{"compound": "Zn2SnSe4", "space_group": "I-4", "system": "Zn vacancy, site 2a at 0 0 0", "method": "HSE", "remark": "further charges may be stable", "(2−/0) thermodynamic transition level above the valence band edge [eV]": 0.90, "(2−/0) thermodynamic transition level below the conduction band edge [eV]": 0.87}
{"compound": "ordered Cd0.5Zn0.5Te", "space_group": "No. 8", "system": "H_i defect", "method": "r2SCAN+rVV10 with HSE06 band edges", "(−/+) thermodynamic transition level above the valence band edge [eV]": 0.91, "(−/+) thermodynamic transition level below the conduction band edge [eV]": 0.93}
{"compound": "scandium oxide chloride (ScOCl)", "space_group": "No. 59", "system": "Se_Cl defect", "method": "r2SCAN+rVV10 with HSE06 band edges", "remark": "further charges may be stable", "(0/+) thermodynamic transition level above the valence band edge [eV]": 1.86, "donor ionization energy (0/+) [eV]": 4.14, "acceptor ionization energy (−/0) [eV]": 3.00, "(−/0) thermodynamic transition level below the conduction band edge [eV]": 3.00}
{"compound": "BiIn3S4", "space_group": "Cc", "system": "Bi vacancy", "method": "r2SCAN+rVV10 with HSE06 band edges", "remark": "further charges may be stable", "(−/+) thermodynamic transition level above the valence band edge [eV]": 0.99, "(−/+) thermodynamic transition level below the conduction band edge [eV]": 0.21}
{"compound": "HfSiO4", "space_group": "I41/amd", "system": "Al on Si's site next to P on Si's site", "method": "HSE", "remark": "Al_Si–P_Si(-2) has rearranged away from the named sites", "(2−/0) thermodynamic transition level above the valence band edge [eV]": 5.96, "(2−/0) thermodynamic transition level below the conduction band edge [eV]": 1.28}
{"compound": "BiSbTe3", "space_group": "No. 10", "system": "Ta_Bi defect", "method": "HSE", "remark": "further charges may be stable", "(+/2+) thermodynamic transition level above the valence band edge [eV]": 0.40, "(+/2+) thermodynamic transition level below the conduction band edge [eV]": 0.24, "(0/+) thermodynamic transition level above the valence band edge [eV]": 0.55, "donor ionization energy (0/+) [eV]": 0.09}
{"compound": "ordered Cd0.75Zn0.25S", "space_group": "No. 215", "system": "S_Zn defect", "method": "DD-RSH-CAM", "(2+/3+) thermodynamic transition level above the valence band edge [eV]": 0.32, "(2+/3+) thermodynamic transition level below the conduction band edge [eV]": 2.61, "(+/2+) thermodynamic transition level above the valence band edge [eV]": 0.50, "(+/2+) thermodynamic transition level below the conduction band edge [eV]": 2.42, "(0/+) thermodynamic transition level above the valence band edge [eV]": 1.26, "donor ionization energy (0/+) [eV]": 1.67}
{"compound": "CdAl4As4Se", "space_group": "No. 160", "system": "V_As defect, site 3a at 0 0 0.05", "method": "r2SCAN with HSE06 band edges", "remark": "further charges may be stable", "(+/3+) thermodynamic transition level above the valence band edge [eV]": 0.28, "(+/3+) thermodynamic transition level below the conduction band edge [eV]": 1.96, "(0/+) thermodynamic transition level above the valence band edge [eV]": 1.15, "donor ionization energy (0/+) [eV]": 1.09, "acceptor ionization energy (−/0) [eV]": 1.60, "(−/0) thermodynamic transition level below the conduction band edge [eV]": 0.64}
{"compound": "Ti3O3N2", "space_group": "No. 8", "system": "Mn_Ti defect, site 2a at 0.73 0 0.89", "method": "HSE", "acceptor ionization energy (−/0) [eV]": 1.92, "(−/0) thermodynamic transition level below the conduction band edge [eV]": 1.05}
{"compound": "amorphous Ta28.57O71.43", "system": "C_Ta defect, mean over sites", "method": "HSE", "remark": "this method failed its lab check; a learned potential made the glass; the carrier often lies away from the defect", "acceptor ionization energy (−/0) [eV]": 1.09, "(−/0) thermodynamic transition level below the conduction band edge [eV]": 3.79, "(2−/−) thermodynamic transition level above the valence band edge [eV]": 4.63, "(2−/−) thermodynamic transition level below the conduction band edge [eV]": 0.25, "(3−/2−) thermodynamic transition level above the valence band edge [eV]": 4.30, "(3−/2−) thermodynamic transition level below the conduction band edge [eV]": 0.58}
{"compound": "Ag2InBS4", "space_group": "No. 82", "system": "V_S defect", "method": "HSE", "(0/2+) thermodynamic transition level above the valence band edge [eV]": 0.55, "(0/2+) thermodynamic transition level below the conduction band edge [eV]": 1.60}
{"compound": "β-gallia", "system": "Mg_Ga-Si_Ga", "method": "PBE0", "(0/+) thermodynamic transition level above the valence band edge [eV]": 0.86}
{"compound": "aluminium nitride (AlN)", "space_group": "No. 136", "system": "Ti_Al defect", "method": "r2SCAN with HSE06 band edges", "(0/+) thermodynamic transition level above the valence band edge [eV]": 3.69, "donor ionization energy (0/+) [eV]": 1.52}
{"compound": "ordered Cd0.25Zn0.75Se", "space_group": "No. 115", "system": "Se_Zn defect, site 1d at 0 0 0.5", "method": "r2SCAN+rVV10 with HSE06 band edges", "(2−/−) thermodynamic transition level above the valence band edge [eV]": 1.73, "(2−/−) thermodynamic transition level below the conduction band edge [eV]": 0.38}
{"compound": "spinel Sn3N4", "space_group": "Fd-3m", "system": "Fe on Sn's site, site 16d at 0.5 0.5 0.5", "method": "r2SCAN with HSE06 band edges", "remark": "further charges may be stable", "(0/+) thermodynamic transition level above the valence band edge [eV]": 0.86, "donor ionization energy (0/+) [eV]": 0.78}
{"compound": "lithium hydrazinium tetrafluoroberyllate (LiBeN2H5F4)", "space_group": "No. 33", "system": "S_F defect, site 4a at 0.2 0.89 0.8", "method": "HSE", "(−/+) thermodynamic transition level above the valence band edge [eV]": 3.20, "(−/+) thermodynamic transition level below the conduction band edge [eV]": 4.33}
{"compound": "ordered Hg0.75Cd0.25S", "space_group": "No. 121", "system": "V_Hg defect, site 4d at 0 0.5 0.25", "method": "HSE", "remark": "further charges may be stable", "(2+/4+) thermodynamic transition level above the valence band edge [eV]": 0.44, "(2+/4+) thermodynamic transition level below the conduction band edge [eV]": 0.37, "(0/2+) thermodynamic transition level above the valence band edge [eV]": 0.53, "(0/2+) thermodynamic transition level below the conduction band edge [eV]": 0.29, "(2−/0) thermodynamic transition level above the valence band edge [eV]": 0.76, "(2−/0) thermodynamic transition level below the conduction band edge [eV]": 0.06}
{"compound": "hafnium dioxide (HfO2)", "space_group": "No. 29", "system": "W_Hf defect", "method": "r²SCAN", "(+/2+) thermodynamic transition level above the valence band edge [eV]": 2.40, "(0/+) thermodynamic transition level above the valence band edge [eV]": 2.75, "acceptor ionization energy (−/0) [eV]": 4.10, "(3−/−) thermodynamic transition level above the valence band edge [eV]": 4.28}
{"compound": "antiperovskite Mg3BiN", "system": "Li_Mg defect", "method": "r2SCAN with HSE06 band edges", "acceptor ionization energy (−/0) [eV]": 0.01, "(−/0) thermodynamic transition level below the conduction band edge [eV]": 1.25}
{"compound": "Cd4Te3Se", "space_group": "R3m", "system": "Se vacancy", "method": "HSE", "remark": "further charges may be stable", "(0/2+) thermodynamic transition level above the valence band edge [eV]": 0.87, "(0/2+) thermodynamic transition level below the conduction band edge [eV]": 0.32}
{"compound": "ordered In0.75Ga0.25N", "space_group": "No. 8", "system": "Sn_In defect, site 2a at 0.49 0 0.49", "method": "HSE", "remark": "further charges may be stable", "(0/+) thermodynamic transition level above the valence band edge [eV]": 1.02, "donor ionization energy (0/+) [eV]": 0.00}
{"compound": "Rb2TbScTe4", "space_group": "No. 10", "system": "Zr_Tb defect", "method": "r2SCAN+rVV10 with HSE06 band edges", "remark": "4f levels left out", "(0/+) thermodynamic transition level above the valence band edge [eV]": 1.17, "donor ionization energy (0/+) [eV]": 0.55, "acceptor ionization energy (−/0) [eV]": 1.64, "(−/0) thermodynamic transition level below the conduction band edge [eV]": 0.08}
{"compound": "BaCa2MgSi2O8", "space_group": "P-3", "system": "Ba vacancy", "method": "HSE", "remark": "further charges may be stable", "(0/2+) thermodynamic transition level above the valence band edge [eV]": 0.34, "(0/2+) thermodynamic transition level below the conduction band edge [eV]": 6.60, "acceptor ionization energy (−/0) [eV]": 1.08, "(−/0) thermodynamic transition level below the conduction band edge [eV]": 5.85, "(2−/−) thermodynamic transition level above the valence band edge [eV]": 1.12, "(2−/−) thermodynamic transition level below the conduction band edge [eV]": 5.82}
{"compound": "sinoite (disilicon dinitride oxide)", "system": "C_N-C_N", "method": "PBE0", "(0/2+) thermodynamic transition level above the valence band edge [eV]": 0.99, "acceptor ionization energy (−/0) [eV]": 2.89, "(2−/−) thermodynamic transition level above the valence band edge [eV]": 4.08}